⅔ Br + ⅓ CN on Si(111); DFT (PBEsol); grafting energy: -0.462 eV per site